Simulation summary

compound & symmetry & theory & result \\
\hline
LaIr$_3$Ga$_4$ & P4/mmm & r²SCAN & Ga quadrupolar coupling constant C$_Q$ (absolute value) 5.10 MHz; highest-frequency Ga NQR line 2.67 MHz \\
SrMgCr(PO4)2 & P-1 & r2SCAN+U & Mg quadrupolar coupling constant C$_Q$ (absolute value) 8.42 MHz; highest-frequency Mg NQR line 2.47 MHz; principal EFG component V$_{zz}$ at the Cr site 2.25 ×10²¹ V/m²; chromium electric field gradient (EFG) asymmetry parameter 0.92; Cr quadrupolar coupling constant C$_Q$ (absolute value) 8.15 MHz; highest-frequency Cr NQR line 4.61 MHz \\
tetragonal UPd2Ge2 & I4/mmm, no. 139 & r²SCAN & Ge quadrupolar coupling constant C$_Q$ (absolute value) 26.2 MHz; highest-frequency Ge NQR line 4.36 MHz \\
CoPd$_3$Cu$_2$ & P4/mmm & r²SCAN & Cu quadrupolar coupling constant C$_Q$ (absolute value) 4.76 MHz; highest-frequency Cu NQR line 2.38 MHz \\
C13H10Br2N2O & C2/c & r2SCAN+rVV10 & N quadrupolar coupling constant C$_Q$ (absolute value) 4.40 MHz; highest-frequency N NQR line 3.63 MHz; principal EFG component V$_{zz}$ at the Br site 73.4 ×10²¹ V/m²; bromine electric field gradient (EFG) asymmetry parameter 0.11; Br quadrupolar coupling constant C$_Q$ (absolute value) 548 MHz; highest-frequency Br NQR line 274 MHz \\
UGeCl$_6$ & R$\bar{3}$ & r2SCAN+U & Cl quadrupolar coupling constant C$_Q$ (absolute value) 17.6 MHz; highest-frequency Cl NQR line 8.97 MHz \\
CsNaCeCl6 & P-31c & r2SCAN+rVV10 & Na quadrupolar coupling constant C$_Q$ (absolute value) 0.130 MHz; highest-frequency Na NQR line 0.065 MHz; principal EFG component V$_{zz}$ at the Ce site -1.27 ×10²¹ V/m²; cerium electric field gradient (EFG) asymmetry parameter 0.00; principal EFG component V$_{zz}$ at the Cl site 3.77 ×10²¹ V/m²; chlorine electric field gradient (EFG) asymmetry parameter 0.25 \\
C14H14Br2NbO4 & C2/c & r2SCAN+rVV10 & Br quadrupolar coupling constant C$_Q$ (absolute value) 218 MHz; highest-frequency Br NQR line 110 MHz \\
BaCo$_2$B$_2$ & I4/mmm & r²SCAN & Co quadrupolar coupling constant C$_Q$ (absolute value) 20.4 MHz; highest-frequency Co NQR line 4.36 MHz; principal EFG component V$_{zz}$ at the B site 1.10 ×10²¹ V/m²; boron electric field gradient (EFG) asymmetry parameter 0.00; B quadrupolar coupling constant C$_Q$ (absolute value) 1.08 MHz; highest-frequency B NQR line 0.541 MHz \\
Li$_3$CuZr$_2$S$_6$ & C2/m & r²SCAN & Zr quadrupolar coupling constant C$_Q$ (absolute value) 3.54 MHz; highest-frequency Zr NQR line 1.06 MHz \\
NiB$_2$S$_4$O$_{16}$ & C2/c & r2SCAN+U & B quadrupolar coupling constant C$_Q$ (absolute value) 0.347 MHz; highest-frequency B NQR line 0.179 MHz \\
Sc$_2$MgPd$_4$Ga & R$\bar{3}$m & r²SCAN & Mg quadrupolar coupling constant C$_Q$ (absolute value) 0.286 MHz; highest-frequency Mg NQR line 0.086 MHz; principal EFG component V$_{zz}$ at the Ga site -0.12 ×10²¹ V/m²; gallium electric field gradient (EFG) asymmetry parameter 0.00; Ga quadrupolar coupling constant C$_Q$ (absolute value) 0.488 MHz; highest-frequency Ga NQR line 0.244 MHz \\
NbVCAs & P6$_3$mc & r²SCAN & V quadrupolar coupling constant C$_Q$ (absolute value) 0.966 MHz; highest-frequency V NQR line 0.207 MHz; principal EFG component V$_{zz}$ at the C site 0.36 ×10²¹ V/m²; carbon electric field gradient (EFG) asymmetry parameter 0.00; principal EFG component V$_{zz}$ at the As site -6.68 ×10²¹ V/m²; arsenic electric field gradient (EFG) asymmetry parameter 0.00 \\
CsNaPb$_2$I$_6$ & R3 & r2SCAN+rVV10 & Na quadrupolar coupling constant C$_Q$ (absolute value) 0.158 MHz; highest-frequency Na NQR line 0.079 MHz \\
Zr2TiNbN & P4/mmm & r²SCAN & Ti quadrupolar coupling constant C$_Q$ (absolute value) 62.2 MHz; highest-frequency Ti NQR line 13.3 MHz; principal EFG component V$_{zz}$ at the Nb site 3.07 ×10²¹ V/m²; niobium electric field gradient (EFG) asymmetry parameter 0.00; Nb quadrupolar coupling constant C$_Q$ (absolute value) 23.7 MHz; highest-frequency Nb NQR line 3.96 MHz \\
NiRuP$_4$ & P2/m & r²SCAN & Ru quadrupolar coupling constant C$_Q$ (absolute value) 191 MHz; highest-frequency Ru NQR line 53.1 MHz \\
Au$_{12}$Zn$_6$In & R$\bar{3}$ & r²SCAN & In quadrupolar coupling constant C$_Q$ (absolute value) 29.6 MHz; highest-frequency In NQR line 4.93 MHz \\
CaPdAuGa2 & I-4m2 & r²SCAN & Pd quadrupolar coupling constant C$_Q$ (absolute value) 54.0 MHz; highest-frequency Pd NQR line 16.2 MHz \\
MgTi$_2$Ir$_5$B$_2$ & P4/mbm & r²SCAN & B quadrupolar coupling constant C$_Q$ (absolute value) 0.359 MHz; highest-frequency B NQR line 0.191 MHz \\
LaZrPd2 & P4/mmm & r²SCAN & Zr quadrupolar coupling constant C$_Q$ (absolute value) 24.8 MHz; highest-frequency Zr NQR line 7.43 MHz; principal EFG component V$_{zz}$ at the Pd site -7.68 ×10²¹ V/m²; palladium electric field gradient (EFG) asymmetry parameter 0.00; Pd quadrupolar coupling constant C$_Q$ (absolute value) 122 MHz; highest-frequency Pd NQR line 36.7 MHz \\
LiInUBr$_6$ & P$\bar{3}$1c & r2SCAN+U & In quadrupolar coupling constant C$_Q$ (absolute value) 17.8 MHz; highest-frequency In NQR line 2.97 MHz; principal EFG component V$_{zz}$ at the Br site 8.97 ×10²¹ V/m²; bromine electric field gradient (EFG) asymmetry parameter 0.92; Br quadrupolar coupling constant C$_Q$ (absolute value) 66.9 MHz; highest-frequency Br NQR line 37.9 MHz \\
AgUNbO$_6$ & P$\bar{3}$1c & r²SCAN & Nb quadrupolar coupling constant C$_Q$ (absolute value) 34.4 MHz; highest-frequency Nb NQR line 5.73 MHz; principal EFG component V$_{zz}$ at the O site -1.94 ×10²¹ V/m²; oxygen electric field gradient (EFG) asymmetry parameter 0.72; O quadrupolar coupling constant C$_Q$ (absolute value) 1.20 MHz; highest-frequency O NQR line 0.333 MHz \\
La$_2$MgMnSe$_5$ & Cmc2$_1$ & r²SCAN & Mn quadrupolar coupling constant C$_Q$ (absolute value) 34.7 MHz; highest-frequency Mn NQR line 10.4 MHz \\
cobaltaustinite (CaCo(AsO$_4$)(OH)) & - & r2SCAN+U & Co quadrupolar coupling constant C$_Q$ (absolute value) 99.4 MHz; highest-frequency Co NQR line 20.7 MHz; principal EFG component V$_{zz}$ at the H site 3.53 ×10²¹ V/m²; hydrogen electric field gradient (EFG) asymmetry parameter 0.01; H quadrupolar coupling constant C$_Q$ (absolute value) 0.244 MHz; highest-frequency H NQR line 0.184 MHz \\
TlCaBrCl$_2$ & Cmcm & r2SCAN+rVV10 & Cl quadrupolar coupling constant C$_Q$ (absolute value) 5.27 MHz; highest-frequency Cl NQR line 2.69 MHz \\
La$_2$CoAuN & P4/mmm & r²SCAN & Co quadrupolar coupling constant C$_Q$ (absolute value) 73.7 MHz; highest-frequency Co NQR line 15.8 MHz; N quadrupolar coupling constant C$_Q$ (absolute value) 0.076 MHz; highest-frequency N NQR line 0.061 MHz \\
LaCuSe$_2$ & P2$_1$/c & r2SCAN+rVV10 & Cu quadrupolar coupling constant C$_Q$ (absolute value) 6.36 MHz; highest-frequency Cu NQR line 3.18 MHz \\
Cs2GaTiBr6 & Immm & r2SCAN+U+rVV10 & Ga quadrupolar coupling constant C$_Q$ (absolute value) 1.36 MHz; highest-frequency Ga NQR line 0.680 MHz; principal EFG component V$_{zz}$ at the Ti site 8.48 ×10²¹ V/m²; titanium electric field gradient (EFG) asymmetry parameter 0.08; Ti quadrupolar coupling constant C$_Q$ (absolute value) 50.6 MHz; highest-frequency Ti NQR line 10.8 MHz \\
SrCoAuP & P4/nmm & r²SCAN & Co quadrupolar coupling constant C$_Q$ (absolute value) 26.4 MHz; highest-frequency Co NQR line 5.65 MHz; phosphorus electric field gradient (EFG) asymmetry parameter 0.00 \\
SrRuSn$_2$ & P2$_1$/m & r²SCAN & Ru quadrupolar coupling constant C$_Q$ (absolute value) 32.8 MHz; highest-frequency Ru NQR line 9.32 MHz \\
CaCuSn$_2$ & Cmcm & r²SCAN & Cu quadrupolar coupling constant C$_Q$ (absolute value) 4.00 MHz; highest-frequency Cu NQR line 2.02 MHz; principal EFG component V$_{zz}$ at the Sn site 12.2 ×10²¹ V/m²; tin electric field gradient (EFG) asymmetry parameter 0.67 \\
Y$_3$Pd$_2$Ga$_3$Ge & P$\bar{6}$2m & r²SCAN & Ge quadrupolar coupling constant C$_Q$ (absolute value) 19.2 MHz; highest-frequency Ge NQR line 3.21 MHz \\